Computed values

Q: What does r2SCAN meta-GGA give for Cu3MnSe4 (P-43m, No. 215)?
A: The EFG asymmetry (Se) is 0.00.

Q: What does r2SCAN meta-GGA give for Pt4CuZnAl2 (R-3m, No. 166)?
A: The EFG asymmetry (Al) is 0.00, the absolute value of eQV_zz/h at the aluminum nucleus is 0.416 MHz and the position of the highest-frequency peak in the aluminum NQR spectrum is 0.125 MHz.

Q: What does r2SCAN meta-GGA give for La2Ir (P42/mnm)?
A: The EFG asymmetry (La) is 0.51.

Task: estimate the r2SCAN+U result for Li4LaCu3F12 (Im-3, No. 204).
Answer: EFG asymmetry (Cu) 0.37, absolute value of eQV_zz/h at the copper nucleus 40.3 MHz, position of the highest-frequency peak in the copper NQR spectrum 20.6 MHz, EFG V_zz (F) 5.35 ×10²¹ V/m² and EFG asymmetry (F) 0.08

Q: What does r2SCAN meta-GGA give for HfRhPtGa (I-4m2, No. 119)?
A: The EFG asymmetry (Hf) is 0.00, the EFG V_zz (Rh) is -4.37 ×10²¹ V/m² and the EFG asymmetry (Rh) is 0.00.

Task: estimate the r2SCAN meta-GGA result for HfTiAgAu (P4mm, No. 99).
Answer: EFG asymmetry (Hf) 0.00, EFG V_zz (Ti) 1.99 ×10²¹ V/m² and EFG asymmetry (Ti) 0.00

Q: What does r2SCAN+rVV10 give for ordered AlSb0.25As0.75 (P-43m, No. 215)?
A: The EFG asymmetry (As) is 0.00, the absolute value of eQV_zz/h at the arsenic nucleus is 23.5 MHz and the position of the highest-frequency peak in the arsenic NQR spectrum is 11.8 MHz.

Q: What does r2SCAN+rVV10 give for CsNaThCl6 (P-31c)?
A: The EFG asymmetry (Th) is 0.00, the absolute value of eQV_zz/h at the thorium nucleus is 130 MHz, the position of the highest-frequency peak in the thorium NQR spectrum is 39.1 MHz, the EFG V_zz (Cl) is 2.53 ×10²¹ V/m², the EFG asymmetry (Cl) is 0.38 and the absolute value of eQV_zz/h at the chlorine nucleus is 5.00 MHz.

Q: What does r2SCAN meta-GGA give for Hf2MnAu (P4/mmm, No. 123)?
A: The EFG asymmetry (Hf) is 0.00, the EFG V_zz (Mn) is 1.17 ×10²¹ V/m² and the EFG asymmetry (Mn) is 0.00.

Q: What does r2SCAN+rVV10 give for La2IrBr (R-3m)?
A: The EFG asymmetry (La) is 0.00, the EFG V_zz (Br) is 2.06 ×10²¹ V/m² and the EFG asymmetry (Br) is 0.00.